Simulation summary

crystal  space group  method  result
tetragonal MnGaAlSe$_4$  No. 82  r2SCAN+rVV10  C$_v$(50 K) 55.3 J/(mol K); C$_v$(100 K) 106.4 J/(mol K); C$_v$(200 K) 148.4 J/(mol K); C$_v$(298 K) 161.7 J/(mol K); C$_v$(600 K) 171.5 J/(mol K); C$_v$(1000 K) 173.6 J/(mol K)
HfTa2N  P4/nmm  r²SCAN  ΔE$_{hull}$ 54 meV/atom; energy of cohesion 7.68 eV atom⁻¹; density of states at the Fermi level 0.58 per eV per atom; band value of the electronic specific heat coefficient 5.44 mJ/(mol K²); mass per unit volume 15.23 g/cm3; spin-orbit-corrected formation energy per atom -0.912 eV atom⁻¹